Computed values

PBEsol+DMFT gives Ti$_2$ZrNi (P4/mmm, #123) an electronic specific-heat coefficient γ of 10.276 mJ/(mol K²).
r²SCAN gives Ni$_3$Sn$_4$ alloyed with In at 2 of 12 Sn positions a relative formation volume of -12.0 %, an enthalpy of formation from the elements of -0.235 eV/atom and a reaction energy for formation from competing phases of 0.0079 eV/atom.
r²SCAN, harmonic gives ThPtAl$_6$ (P4/mmm, #123) (element: Al) an upper-to-lower edge frequency ratio of the lowest phonon band gap (r2SCAN, 1 if no gap) of 1.21, a r2SCAN ZPE of 42.1 meV/atom, a lattice vibrational entropy (r2SCAN, T = 298 K) of 228.0 J/(mol K), an average vibrational frequency of Al (r2SCAN) of 272 cm^-1, an Al-sublattice mean force constant at the r2SCAN level of 129 N/m and a 1D u$_{rms}$(Al) at 0 K (r2SCAN) of 0.0518 Å.
r²SCAN predicts that Ti$_6$PdCu (Pm$\bar{3}$, #200) has a lowest zone-center optical phonon frequency (negative if imaginary) of 141.3 cm^-1, an α$_V$/3 (300 K) of 9.600 ×10⁻⁶ K⁻¹, an overall Grueneisen parameter (T = 300 K) of 1.552, a heat capacity C$_p$ at room temperature of 196.00 J/(mol K) and a S at 298.15 K of 252.08 J/(mol K).
r²SCAN predicts that SrCu$_2$O$_4$ (I4$_1$/a, #88) has a 50 K vibrational entropy of 7.7 J/(mol K), a 100 K vibrational entropy of 32.2 J/(mol K), a 200 K vibrational entropy of 87.5 J/(mol K), a 298 K vibrational entropy of 135.8 J/(mol K), a 600 K vibrational entropy of 240.1 J/(mol K) and a 1000 K vibrational entropy of 325.5 J/(mol K).
PBEsol+DMFT gives Ta$_3$Nb$_2$Al$_6$ (Cmmm, #65) an electronic specific-heat coefficient γ of 11.09 mJ/(mol K²).
r²SCAN+U gives BiCoPdO$_6$ (P$\bar{3}$1c, #163) a convex hull distance ΔE$_{hull}$ of 73 meV/atom, a DOS at the Fermi level of 0.10 per eV per atom, a band value of the electronic specific heat coefficient of 2.07 mJ/(mol K²), a crystallographic density D$_x$ of 7.93 g/cm³ and a SOC-corrected formation energy of -0.833 eV per atom.
PET-OMAD-S (machine-learned potential) predicts that Ge$_3$TiO$_8$ (P2/m, #10) has a lowest zone-center optical phonon frequency (negative if imaginary) of 117.4 cm^-1, an α$_V$/3 (300 K) of 6.596 ×10⁻⁶ K⁻¹, an overall Grueneisen parameter (T = 300 K) of 1.409, a heat capacity C$_p$ at room temperature of 215.8 J/(mol K) and a S at 298.15 K of 184.8 J/(mol K).
r²SCAN gives La$_2$Pt$_4$ZnSn$_3$ (P$\bar{4}$m2, #115) a convex hull distance ΔE$_{hull}$ of 25 meV/atom, an energy of cohesion of 5.13 eV per atom, a DOS at the Fermi level of 0.51 per eV per atom, a band value of the electronic specific heat coefficient of 12.1 mJ/(mol K²), a crystallographic density D$_x$ of 11.16 g/cm³ and a SOC-corrected formation energy of -0.921 eV per atom.
r²SCAN gives HfVP (Pnma) a heat capacity C$_v$ at 50 K of 11.1 J/(mol K), a heat capacity C$_v$ at 100 K of 32.4 J/(mol K), a heat capacity C$_v$ at 200 K of 56.7 J/(mol K), a heat capacity C$_v$ at 298 K of 65.4 J/(mol K), a heat capacity C$_v$ at 600 K of 72.3 J/(mol K) and a heat capacity C$_v$ at 1000 K of 73.8 J/(mol K).
r²SCAN+rVV10 gives CrVSe5 (P21/m) a convex hull distance ΔE$_{hull}$ of 30 meV/atom, an energy of cohesion of 3.81 eV per atom, a DOS at the Fermi level of 0.28 per eV per atom, a band value of the electronic specific heat coefficient of 4.62 mJ/(mol K²) and a crystallographic density D$_x$ of 5.69 g/cm³.
r²SCAN predicts that Sr$_2$InAlO$_5$ (Cmc2$_1$, #36) has a 50 K vibrational entropy of 13.5 J/(mol K), a 100 K vibrational entropy of 49.5 J/(mol K), a 200 K vibrational entropy of 126.9 J/(mol K), a 298 K vibrational entropy of 191.7 J/(mol K), a 600 K vibrational entropy of 329.4 J/(mol K) and a 1000 K vibrational entropy of 440.1 J/(mol K).
r²SCAN predicts that Ba2SnOF6 (Cc) has a heat capacity C$_v$ at 50 K of 60 J/(mol K), a heat capacity C$_v$ at 100 K of 128 J/(mol K), a heat capacity C$_v$ at 200 K of 192 J/(mol K), a heat capacity C$_v$ at 298 K of 217 J/(mol K), a heat capacity C$_v$ at 600 K of 240 J/(mol K) and a heat capacity C$_v$ at 1000 K of 246 J/(mol K).
r²SCAN predicts that LaNi$_4$Al$_8$ (I4/mmm, #139) has a convex hull distance ΔE$_{hull}$ of 64 meV/atom, an energy of cohesion of 4.52 eV per atom, a DOS at the Fermi level of 0.37 per eV per atom, a band value of the electronic specific heat coefficient of 11.3 mJ/(mol K²) and a crystallographic density D$_x$ of 5.13 g/cm³.
PBEsol gives vanadium digermanide (VGe2) (I4/mmm, #139) a lowest zone-center optical phonon frequency (negative if imaginary) of 171.2 cm^-1, an α$_V$/3 (300 K) of 11.25 ×10⁻⁶ K⁻¹, an in-plane (⊥ c) coefficient of linear thermal expansion at room temperature of 10.53 ×10⁻⁶ K⁻¹, a linear thermal expansion coefficient parallel to the c axis at room temperature of 12.68 ×10⁻⁶ K⁻¹, an overall Grueneisen parameter (T = 300 K) of 1.824 and a heat capacity C$_p$ at room temperature of 71.61 J/(mol K).
PBEsol+DMFT gives TaVSn$_2$ (I4mm, #107) an electronic specific-heat coefficient γ of 10.224 mJ/(mol K²).
r²SCAN gives SrCaAu$_4$In$_2$ (R$\bar{3}$m, #166) a convex hull distance ΔE$_{hull}$ of 63 meV/atom, an energy of cohesion of 3.42 eV per atom, a DOS at the Fermi level of 0.40 per eV per atom, a band value of the electronic specific heat coefficient of 7.52 mJ/(mol K²), a crystallographic density D$_x$ of 10 g/cm³ and a SOC-corrected formation energy of -0.625 eV per atom.
r²SCAN+rVV10 gives amorphous La50Nb37Ba13 oxide (remark: a learned potential made the glass) a S$_{vib}$(300 K) of 2.90 k_B per atom and an energy of zero-point motion of 58.7 meV/atom.
r²SCAN, quasi-harmonic to first order, at constant pressure, with the electrons' part, if any gives Ta5W4 (I4/mmm) a constant-pressure heat capacity C$_p$ at room temperature computed with the r2SCAN functional of 221.4 J/(mol K).
PBEsol+DMFT gives Hf4Ru5Zn (P4/mmm) an electronic specific-heat coefficient γ of 9.54 mJ/(mol K²).
Experimentally, Te (P3121) has a cohesive energy of 2 eV per atom. Experimentally, Te (amorphous) has a formation enthalpy of 2.7 kcal/mol (298 K, amorphous precipitate). Experimentally, Te (hexagonal chains, P3121) has a density of 6.25 g/cm³ (298 K). r²SCAN+rVV10 gives tellurium (Te) (C2/m, #12) a convex hull distance ΔE$_{hull}$ of 57 meV/atom, an energy of cohesion of 2.45 eV per atom, a DOS at the Fermi level of 0.16 per eV per atom, a band value of the electronic specific heat coefficient of 0.38 mJ/(mol K²), a crystallographic density D$_x$ of 6.62 g/cm³ and a SOC-corrected formation energy of 0.052 eV per atom.
PBEsol+DMFT gives Pd$_3$In (Immm, #71) an electronic specific-heat coefficient γ of 2.872 mJ/(mol K²).
r²SCAN predicts that PaPt$_2$Zn (R$\bar{3}$m, #166) has a convex hull distance ΔE$_{hull}$ of 0.0 meV/atom, an energy of cohesion of 5.73 eV per atom, a DOS at the Fermi level of 0.91 per eV per atom, a band value of the electronic specific heat coefficient of 8.56 mJ/(mol K²), a crystallographic density D$_x$ of 15.21 g/cm³ and a SOC-corrected formation energy of -0.933 eV per atom.
r²SCAN predicts that La$_4$RuCu$_3$ (P4/mmm, #123) has a convex hull distance ΔE$_{hull}$ of 113 meV/atom, an energy of cohesion of 4.34 eV per atom, a DOS at the Fermi level of 0.76 per eV per atom, a band value of the electronic specific heat coefficient of 14.32 mJ/(mol K²) and a crystallographic density D$_x$ of 7.38 g/cm³.
PBEsol+DMFT gives LaCoZnGa$_2$ (I$\bar{4}$m2, #119) an electronic specific-heat coefficient γ of 34.205 mJ/(mol K²).
r²SCAN predicts that Cu$_2$RhF$_6$ (Pnnm, #58) has a heat capacity C$_v$ at 50 K of 43.2 J/(mol K), a heat capacity C$_v$ at 100 K of 99.9 J/(mol K), a heat capacity C$_v$ at 200 K of 165.6 J/(mol K), a heat capacity C$_v$ at 298 K of 192.6 J/(mol K), a heat capacity C$_v$ at 600 K of 216.0 J/(mol K) and a heat capacity C$_v$ at 1000 K of 221.4 J/(mol K).
PBEsol+DMFT predicts that ZrCo$_2$Zn (Fm$\bar{3}$m, #225) has an electronic specific-heat coefficient γ of 3.136 mJ/(mol K²).
r²SCAN predicts that Y$_2$Ga$_6$Al (P$\bar{3}$m1, #164) has a convex hull distance ΔE$_{hull}$ of 12 meV/atom, an energy of cohesion of 3.72 eV per atom, a DOS at the Fermi level of 0.29 per eV per atom, a band value of the electronic specific heat coefficient of 6.03 mJ/(mol K²) and a crystallographic density D$_x$ of 6.11 g/cm³.
PBEsol+DMFT predicts that Sr$_2$Ni$_2$Ru$_2$Si$_3$Ge (C2, #5) has an electronic specific-heat coefficient γ of 9.64 mJ/(mol K²).
r²SCAN predicts that Sn5O2(PO4)2 (P-1) has a 50 K vibrational entropy of 60 J/(mol K), a 100 K vibrational entropy of 148 J/(mol K), a 200 K vibrational entropy of 296 J/(mol K), a 298 K vibrational entropy of 410 J/(mol K), a 600 K vibrational entropy of 654 J/(mol K) and a 1000 K vibrational entropy of 858 J/(mol K).
r²SCAN+rVV10 gives SrAg$_3$Se$_3$ (R$\bar{3}$, #148) a convex hull distance ΔE$_{hull}$ of 100 meV/atom, an energy of cohesion of 3.46 eV per atom, a DOS at the Fermi level of 0.65 per eV per atom, a band value of the electronic specific heat coefficient of 10.71 mJ/(mol K²) and a crystallographic density D$_x$ of 6.15 g/cm³.
PBEsol+DMFT predicts that RhNiCuGa (F$\bar{4}$3m, #216) has an electronic specific-heat coefficient γ of 2.528 mJ/(mol K²).